Calculated properties

PBEsol gives chalcopyrite CaGeN2 a calculated density of 4.49 g cm⁻³.
r2SCAN predicts that YAg (space group Pm-3m) has a calculated density of 6.86 g cm⁻³, a formation energy with respect to competing phases of -43 meV atom⁻¹, a cohesive energy E_c of 3.82 eV atom⁻¹ and a DOS at E_F of 0.56 per eV per atom.
r2SCAN gives Au4LaSr (space group No. 44) a calculated density of 11.29 g cm⁻³, a formation energy with respect to competing phases of 6 meV atom⁻¹ and a DOS at E_F of 0.62 per eV per atom.
r2SCAN predicts that HfLuNbO6 (space group No. 149) has a calculated density of 7.83 g cm⁻³, a formation energy with respect to competing phases of 103 meV atom⁻¹ and a cohesive energy E_c of 7.24 eV atom⁻¹.
r2SCAN gives NSeU (space group No. 64) a calculated density of 9.93 g cm⁻³, a formation energy with respect to competing phases of 147 meV atom⁻¹, a cohesive energy E_c of 5.76 eV atom⁻¹ and a DOS at E_F of 0.21 per eV per atom.
r2SCAN+rVV10 predicts that Br4CsIn3 (space group No. 59) has a calculated density of 4.76 g cm⁻³, a formation energy with respect to competing phases of 34 meV atom⁻¹ and a cohesive energy E_c of 2.88 eV atom⁻¹.
r2SCAN gives GaPtSr (space group No. 62) a calculated density of 8.92 g cm⁻³, a cohesive energy E_c of 4.31 eV atom⁻¹ and a DOS at E_F of 0.77 per eV per atom.
vdW-DF3-opt2 gives MoNbPb2S4 (space group No. 187) a calculated density of 7.03 g cm⁻³, a formation energy with respect to competing phases of 54 meV atom⁻¹ and a DOS at E_F of 0.48 per eV per atom.
PBE predicts that I2Li4Te (space group No. 111) has a calculated density of 2.44 g cm⁻³, a formation energy with respect to competing phases of 176 meV atom⁻¹ and a cohesive energy E_c of 2.62 eV atom⁻¹.
PBE predicts that Al3CsS5 (space group No. 4) has a calculated density of 2.69 g cm⁻³, a formation energy with respect to competing phases of 20 meV atom⁻¹ and a cohesive energy E_c of 4.10 eV atom⁻¹.
r2SCAN+rVV10 predicts that CaGa (space group No. 63) has a calculated density of 3.59 g cm⁻³, a formation energy with respect to competing phases of -5 meV atom⁻¹, a cohesive energy E_c of 3.16 eV atom⁻¹ and a DOS at E_F of 0.43 per eV per atom.
r2SCAN gives BaCa2Cd5Zn (space group No. 12) a calculated density of 5.74 g cm⁻³, a formation energy with respect to competing phases of 29 meV atom⁻¹, a cohesive energy E_c of 1.78 eV atom⁻¹ and a DOS at E_F of 0.56 per eV per atom.